First-principles data

Task: estimate the r²SCAN+rVV10 result for CaSc₂O₄ (No. 62).
Answer: unit cell volume (28 atoms) 325.6 Å³ and volume per atom 11.63 Å³

Q: What does HSE06 give for TiN (P-62m)?
A: The conventional cell volume (Z = 3) is 61.78 Å³ and the volume per atom is 10.30 Å³.

Task: estimate the r²SCAN result for Lu₂ZnS₄ (No. 166).
Answer: unit-cell volume (hexagonal axes, 126 atoms) 2834 Å³

Q: What does HSE06 give for AlB₂P₂Sb (No. 156)?
A: The unit-cell volume (Z = 1) is 99.92 Å³ and the volume per atom is 16.65 Å³.

Task: estimate the optB88-vdW result for Cd₂Zn₂Se₂TeS (No. 156).
Answer: unit-cell volume 218.8 Å³ and number of formula units Z 1

Task: estimate the PBE+D3(BJ) result for WS₂ (No. 194).
Answer: volume of the conventional unit cell 104.5 Å³ and number of atoms in the cell 6

Task: estimate the r²SCAN result for HfPdNiAl (No. 216).
Answer: unit cell volume (Z = 4) 241.9 Å³ and volume per atom 15.12 Å³

Task: estimate the GGA-PBEsol result for CaMoO₄ (No. 141).
Answer: unit-cell volume 354.4 Å³ and number of formula units Z 4

Q: What does r²SCAN give for BaCaAsF (No. 129)?
A: The unit cell volume (Z = 2) is 214.3 Å³ and the volume per atom is 26.78 Å³.

Task: estimate the PET-OMat-S (machine-learned potential) result for Ru₂IrSi₃ (No. 123).
Answer: volume of the conventional unit cell 77.91 Å³, number of atoms in the cell 6 and volume per atom 12.99 Å³

Q: What does PET-MAD-S 1.6 (machine-learned potential) give for HfZrB₂ (No. 123)?
A: The conventional cell volume is 57.71 Å³ and the number of formula units Z is 1.

Task: estimate the r²SCAN result for VCo₆Ge₆ (No. 191).
Answer: volume of the conventional unit cell (13 atoms) 166.3 Å³ and volume per atom 12.79 Å³

Task: estimate the GGA-PBEsol result for Y₂CoIn₂ (No. 12).
Answer: cell volume 451.6 Å³ and number of formula units Z 4

Q: What does r²SCAN+rVV10 give for GaBiN (No. 166)?
A: The unit cell volume (hexagonal axes, 18 atoms) is 338.2 Å³.

Q: What does TM give for MoRh2 (I4/mmm)?
A: The cell volume is 85.80 Å³, the number of atoms in the cell is 6 and the volume per atom is 14.30 Å³.

Task: estimate the r²SCAN+SOC result for Y₄In₃GaSe₂ (No. 6).
Answer: volume of the conventional unit cell 250.9 Å³ and number of formula units Z 1

Task: estimate the GGA-PBEsol result for SnCdZnTe₃ (No. 156).
Answer: cell volume V 209.5 Å³ and number of formula units Z 1

Task: estimate the r²SCAN result for Fr₂MoOI₅ (No. 107) (remark: not the ground state).
Answer: cell volume 798.4 Å³, number of atoms in the cell 18 and volume per atom 44.36 Å³

Task: estimate the GGA-PBE result for RbAgAu6S4 (Cm).
Answer: cell volume (24 atoms) 664.3 Å³

Task: estimate the MACE-MPA-0 (machine-learned potential) result for Sn₄Ge₆S₂Te₇Se (No. 6).
Answer: cell volume V 567.9 Å³, number of formula units Z 1 and volume per atom 28.40 Å³

Q: What does GGA-PBEsol give for Hf₃Ir₅B₂ (No. 127)?
A: The unit-cell volume is 284.0 Å³ and the number of atoms in the cell is 20.

Q: What does r²SCAN give for YbCuO₂ (No. 123)?
A: The volume of the conventional unit cell (Z = 1) is 46.80 Å³.

Q: What does r²SCAN+U give for CuMnBr₄ (No. 10)?
A: The conventional cell volume (Z = 1) is 159.8 Å³.

Task: estimate the r²SCAN result for BeB₁₂H₁₂ (No. 84).
Answer: conventional cell volume 400.0 Å³ and number of formula units Z 2

Task: estimate the GGA-PBEsol result for hexagonal LaCl₃ (No. 176).
Answer: volume of the conventional unit cell (Z = 2) 206.1 Å³ and volume per atom 25.76 Å³

Q: What does r²SCAN give for MgZnPbSnS₄ (No. 10)?
A: The conventional cell volume (Z = 1) is 169.4 Å³.

Q: What does BEEF-vdW give for YCu₂Si₂ (No. 139)?
A: The volume of the conventional unit cell (10 atoms) is 159.0 Å³.

Q: What does r²SCAN+SOC give for Rb₂Cd₂SnTe₄ (No. 12)?
A: The volume of the conventional unit cell (Z = 2) is 664.1 Å³ and the volume per atom is 36.89 Å³.

Q: What does r²SCAN give for Sr₃YFeN₄ (No. 4)?
A: The cell volume V (Z = 4) is 654.5 Å³.

Q: What does r²SCAN+D3(BJ) give for ordered ZrS₀.₈Se₁.₂ (No. 12)?
A: The unit cell volume is 733.7 Å³, the number of atoms in the cell is 30 and the volume per atom is 24.46 Å³.

Task: estimate the r²SCAN result for Cu₁₁P₃ (No. 38).
Answer: cell volume V (28 atoms) 329.3 Å³

Task: estimate the revPBE result for Ag (Fm-3m).
Answer: conventional cell volume 73.83 Å³, number of atoms in the cell 4 and volume per atom 18.46 Å³